Simulation summary

| Formula | Symmetry | Method | Remark | Total magnetic moment [μB per formula unit] |
|---|---|---|---|---|
| Fe3Ir2PdNi6 | Pmm2 | HSE06 | another spin order may be lower | 17.16 |